DFT results

CoPt$_{4}$ (space group I4/mmm, tetragonal)
functional: MACE-MPA-0 (machine-learned potential)
volume of the conventional unit cell (Z = 2): 148.8 Å³

CdZnO$_{2}$ (space group R3m, rhombohedral)
functional: SevenNet-0 (machine-learned potential)
unit cell volume (hexagonal axes, 12 atoms): 175.5 Å³